crystal; symmetry; system; theory; remark; result
MgCeNi4; F-43m; Fe substituting for Ni, 1 in 32; PBEsol+SOC; doubtful: the moment doesn't fit the electron count, so bands are partly filled on this k-mesh; "net magnetic moment of the simulation cell (spin only) 2.73 Bohr magnetons; largest local magnetic moment (spin contribution) 2.055 Bohr magnetons; magnitude of the largest atomic orbital magnetic moment 0.125 Bohr magnetons"
V2Pt9Au; P4/mmm; Co substituting for Pt (site 4 of 4), 1 in 18; DFT (PBEsol); doubtful; net magnetic moment of the simulation cell (spin only) 1.624 Bohr magnetons
Ca2BiSbO6; R3, #146; Pb at the Bi position, 1/4 substitution; TASK; -; "net magnetic moment of the simulation cell (spin only) 1 Bohr magnetons; largest local magnetic moment (spin contribution) 0.235 Bohr magnetons"
ZrMn6GaSn5; P-6m2, #187; neutral vacancy on the Sn sublattice (site 1 of 4), 39 atoms/cell; r2SCAN meta-GGA; doubtful; net magnetic moment of the simulation cell (spin only) 61.98 Bohr magnetons
Rb3IrO4; I4/mmm, #139; Cl at the O position, Cl doping level: 25%; r²SCAN+D3(BJ)-ATM; -; "net magnetic moment of the simulation cell (spin only) 1 Bohr magnetons; largest local magnetic moment (spin contribution) 0.409 Bohr magnetons"
RbCaVCl6; P312, #149; neutral native Ca interstitial, 27 atoms/cell; AM05; -; "net magnetic moment of the simulation cell (spin only) 8 Bohr magnetons; largest local magnetic moment (spin contribution) 2.428 Bohr magnetons"
La2C2N4O; C2/c, #15; Br at the O position, 1/6 substitution; r²SCAN+D3(BJ)-ATM; -; "net magnetic moment of the simulation cell (spin only) 1 Bohr magnetons; largest local magnetic moment (spin contribution) 0.091 Bohr magnetons"
orthorhombic copper metagermanate; Pmma, #51; Sb at the Cu position, 1/8 substitution; BEEF-vdW; "not the ground state; doubtful: the moment doesn't fit the electron count, so bands are partly filled on this k-mesh"; "net magnetic moment of the simulation cell (spin only) 5.018 Bohr magnetons; largest local magnetic moment (spin contribution) 0.610 Bohr magnetons"
Co2GaGe; Fm-3m, #225; neutral vacancy on the Ge sublattice, 32 atoms/cell; BEEF-vdW; doubtful; net magnetic moment of the simulation cell (spin only) 7.272 Bohr magnetons
ZnSnSb2; I-42d; Pb substituting for Zn, 1 in 10; r2SCAN meta-GGA; doubtful; "net magnetic moment of the simulation cell (spin only) 0.500 Bohr magnetons; largest local magnetic moment (spin contribution) 0.047 Bohr magnetons"
AlB2N3; Pm; neutral Al vacancy (site 1 of 2), 48-atom cell; DFT (PBEsol); -; "net magnetic moment of the simulation cell (spin only) 2.998 Bohr magnetons; largest local magnetic moment (spin contribution) 0.500 Bohr magnetons"
SrPtH4; Immm, #71; neutral interstitial Cu atom, 36 atoms/cell; WC; doubtful; "net magnetic moment of the simulation cell (spin only) 0.001 Bohr magnetons; largest local magnetic moment (spin contribution) 0.000 Bohr magnetons"
Cd8S5SeTe2; Pmm2, #25; P at the Te position, 1/4 substitution; HLE16; doubtful; "net magnetic moment of the simulation cell (spin only) 0.334 Bohr magnetons; largest local magnetic moment (spin contribution) 0.230 Bohr magnetons"
Cs2RhF4Cl2; I4/mmm, #139; neutral vacancy on the Cl sublattice, 36 atoms/cell; DFT (PBEsol); -; "net magnetic moment of the simulation cell (spin only) 3 Bohr magnetons; largest local magnetic moment (spin contribution) 0.523 Bohr magnetons"
ScOF (scandium oxide fluoride); Fddd, #70; neutral vacancy on the F sublattice, 48 atoms/cell; DFT-LDA; -; "net magnetic moment of the simulation cell (spin only) 1 Bohr magnetons; largest local magnetic moment (spin contribution) 0.292 Bohr magnetons"
CuSiO3 (copper(II) metasilicate); P2_1/m, #11; Ni at the Cu position, 1/6 substitution; rev-vdW-DF2; not the ground state; "net magnetic moment of the simulation cell (spin only) 5 Bohr magnetons; largest local magnetic moment (spin contribution) 0.627 Bohr magnetons"